Computed values

We ran r²SCAN on Mn3Ir (Pmmn) and found that its ⟨V_Bader⟩(Mn) is 11.7 Å3 and its ⟨V_Bader⟩(Ir) is 21.7 Å3. We ran r²SCAN on Ti2TaCo3 (Imma) and found that its ⟨V_Bader⟩(Ti) is 9.9 Å3, its ⟨V_Bader⟩(Ta) is 15.1 Å3 and its ⟨V_Bader⟩(Co) is 15.8 Å3. We ran r²SCAN on BaZnOS (barium zinc oxysulfide) (P3m1) and found that its ⟨V_Bader⟩(Ba) is 25.8 Å3, its ⟨V_Bader⟩(Zn) is 13.7 Å3, its ⟨V_Bader⟩(O) is 16.4 Å3 and its ⟨V_Bader⟩(S) is 29.9 Å3. We ran r²SCAN on VNiP (P-62m) and found that its ⟨V_Bader⟩(V) is 9.5 Å3, its ⟨V_Bader⟩(Ni) is 10.7 Å3 and its ⟨V_Bader⟩(P) is 15.0 Å3. We ran r²SCAN on Lu11Y5O24 (P1) and found that its ⟨V_Bader⟩(Lu) is 12.3 Å3, its ⟨V_Bader⟩(Y) is 12.8 Å3 and its ⟨V_Bader⟩(O) is 15.4 Å3. When Nb4GaC2 (Cmcm) is calculated with r²SCAN, the ⟨V_Bader⟩(Nb) is 13.8 Å3, the ⟨V_Bader⟩(Ga) is 18.5 Å3 and the ⟨V_Bader⟩(C) is 11.9 Å3. We ran r²SCAN on MgAg8In2 (C2/m) and found that its ⟨V_Bader⟩(Mg) is 6.2 Å3, its ⟨V_Bader⟩(Ag) is 19.5 Å3 and its ⟨V_Bader⟩(In) is 19.0 Å3. When CoRhSe4 (P2/m) is calculated with r²SCAN+rVV10, the ⟨V_Bader⟩(Co) is 10.2 Å3, the ⟨V_Bader⟩(Rh) is 15.2 Å3 and the ⟨V_Bader⟩(Se) is 21.4 Å3. We ran r²SCAN on SiO2 (silica) (Pm-3m) and found that its ⟨V_Bader⟩(Si) is 2.7 Å3 and its ⟨V_Bader⟩(O) is 18.3 Å3. We ran r²SCAN+rVV10 on Ba5Bi2P (C2/c) and found that its ⟨V_Bader⟩(Ba) is 35.8 Å3, its ⟨V_Bader⟩(Bi) is 63.3 Å3 and its ⟨V_Bader⟩(P) is 43.9 Å3. When Ru4InSb12 (Im-3) is calculated with r²SCAN, the ⟨V_Bader⟩(Ru) is 19.5 Å3, the ⟨V_Bader⟩(In) is 24.9 Å3 and the ⟨V_Bader⟩(Sb) is 25.6 Å3. We ran r²SCAN on C40 tantalum digermanide and found that its ⟨V_Bader⟩(Ta) is 14.8 Å3 and its ⟨V_Bader⟩(Ge) is 16.7 Å3. We ran r²SCAN+U on Sr2CuPdO5 (Cmc21) and found that its ⟨V_Bader⟩(Sr) is 15.6 Å3, its ⟨V_Bader⟩(Cu) is 11.0 Å3, its ⟨V_Bader⟩(Pd) is 11.9 Å3 and its ⟨V_Bader⟩(O) is 12.7 Å3. When NbPt4Be3 (P4/mmm) is calculated with r²SCAN, the ⟨V_Bader⟩(Nb) is 13.4 Å3, the ⟨V_Bader⟩(Pt) is 20.2 Å3 and the ⟨V_Bader⟩(Be) is 1.9 Å3. When Cr2Ni9Cu (P4/mmm) is calculated with r²SCAN, the ⟨V_Bader⟩(Cr) is 9.7 Å3, the ⟨V_Bader⟩(Ni) is 11.2 Å3 and the ⟨V_Bader⟩(Cu) is 10.6 Å3. We ran r²SCAN on monoclinic lutetium oxide and found that its ⟨V_Bader⟩(Lu) is 11.8 Å3 and its ⟨V_Bader⟩(O) is 13.5 Å3. We ran r²SCAN on ZrNb2Ru5B2 (Cmmm) and found that its ⟨V_Bader⟩(Zr) is 12.5 Å3, its ⟨V_Bader⟩(Nb) is 12.7 Å3, its ⟨V_Bader⟩(Ru) is 16.4 Å3 and its ⟨V_Bader⟩(B) is 7.7 Å3. When ScCu4Zn4 (I4/mmm) is calculated with r²SCAN, the ⟨V_Bader⟩(Sc) is 10.2 Å3, the ⟨V_Bader⟩(Cu) is 14.4 Å3 and the ⟨V_Bader⟩(Zn) is 13.8 Å3. We ran r²SCAN on Co4NiGa5 (P4/mmm) and found that its ⟨V_Bader⟩(Co) is 11.9 Å3, its ⟨V_Bader⟩(Ni) is 12.0 Å3 and its ⟨V_Bader⟩(Ga) is 11.5 Å3. When KBa4As3O (I4/mcm) is calculated with r²SCAN+rVV10, the ⟨V_Bader⟩(K) is 21.8 Å3, the ⟨V_Bader⟩(Ba) is 28.8 Å3, the ⟨V_Bader⟩(As) is 41.0 Å3 and the ⟨V_Bader⟩(O) is 18.3 Å3. When Ba2BiMnO6 (Fm-3m) is calculated with r²SCAN+U, the ⟨V_Bader⟩(Ba) is 21.6 Å3, the ⟨V_Bader⟩(Bi) is 12.9 Å3, the ⟨V_Bader⟩(Mn) is 7.2 Å3 and the ⟨V_Bader⟩(O) is 12.8 Å3. When Li2CrZr2S6 (C2/m) is calculated with r²SCAN, the ⟨V_Bader⟩(Li) is 3.7 Å3, the ⟨V_Bader⟩(Cr) is 9.8 Å3, the ⟨V_Bader⟩(Zr) is 12.6 Å3 and the ⟨V_Bader⟩(S) is 27.3 Å3. When Sr5PbS6 (C2/m) is calculated with r²SCAN+rVV10, the ⟨V_Bader⟩(Sr) is 18.8 Å3, the ⟨V_Bader⟩(Pb) is 25.2 Å3 and the ⟨V_Bader⟩(S) is 34.3 Å3. When C22H10Cl6 (P-1) is calculated with r²SCAN+rVV10, the ⟨V_Bader⟩(C) is 9.9 Å3, the ⟨V_Bader⟩(H) is 6.8 Å3 and the ⟨V_Bader⟩(Cl) is 28.3 Å3.